Computed values

MgO [Fm-3m, no. 225]
functional: MACE-MPA-0 (a learned potential that was trained on PBE), at its own relaxed structure and not DFT's
formation energy from the elements: -2.66 eV per atom
experiment: formation enthalpy = -143.9 kcal/mol, or -3.12 eV/atom (rock salt)

CoNiTe2O2 [P4mm], +1.2% biaxial strain in the (001) plane
functional: TASK
total magnetic moment per atom: 0.58 μ_B/atom